1. zincite (ZnO), Vac_Zn-N_O complex: HSE (remark: N_O–v_Zn can rearrange into a lower defect) binding energy of the complex for Fermi level in the middle of the gap (> 0 is attractive) 2.39 eV, binding energy of the complex for Fermi level at the conduction band minimum (> 0 is attractive) -0.44 eV, binding energy of the complex for neutral defects (> 0 is attractive) 2.40 eV
2. C [Fd-3m], O_C-As_C complex: HSE (remark: As_C–O_C(-1) is lower with its parts further apart) binding energy of the complex for (As_C-O_C)^{-} from As_C^{0} + O_C^{-} (> 0 is attractive) 5.41 eV
3. 4H-SiC [P63mc], Ga on Si's site next to P on Si's site: r²SCAN binding energy of the complex for (Ga_Si-P_Si)^{0} from Ga_Si^{-} + P_Si^{+} (> 0 is attractive) 0.51 eV
4. alpha-GaN, Zn_Ga-C_N complex: HSE binding energy of the complex for Fermi level in the middle of the gap (> 0 is attractive) -0.35 eV, binding energy of the complex for Fermi level at the conduction band minimum (> 0 is attractive) -0.85 eV, binding energy of the complex for neutral defects (> 0 is attractive) 0.80 eV